{"compound": "orthorhombic Co3Al2B2", "space_group": "Cmmm, no. 65", "method": "r2SCAN", "remark": "without LO-TO splitting", "top zone-centre optical mode [cm⁻¹]": 887}
{"compound": "tetragonal TaTiSi", "space_group": "I4/mmm, no. 139", "method": "HISS", "remark": "without LO-TO splitting", "top zone-centre optical mode [cm⁻¹]": 441}
{"compound": "cubic NbAl3", "space_group": "Pm-3m, no. 221", "method": "vdW-DF3-opt2", "remark": "without LO-TO splitting", "top zone-centre optical mode [cm⁻¹]": 339}
{"compound": "Zr3NbAl2C2", "space_group": "P3m1", "method": "HSE06", "remark": "without LO-TO splitting", "top zone-centre optical mode [cm⁻¹]": 604}
{"compound": "monoclinic Sr6CuN", "space_group": "C2/m, no. 12", "method": "PET-MAD-S 1.6 (machine-learned potential)", "remark": "without LO-TO splitting", "top zone-centre optical mode [cm⁻¹]": 267}
{"compound": "tetragonal K2PBr5", "space_group": "I4mm, no. 107", "method": "LDA", "remark": "without LO-TO splitting", "top zone-centre optical mode [cm⁻¹]": 383}
{"compound": "Mo2MnS2Se4", "space_group": "P3m1", "method": "r2SCAN+rVV10", "remark": "not the ground state; doubtful; without LO-TO splitting", "top zone-centre optical mode [cm⁻¹]": 353}
{"compound": "La2N2Se", "space_group": "C2/c", "method": "r2SCAN", "remark": "without LO-TO splitting", "top zone-centre optical mode [cm⁻¹]": 1044}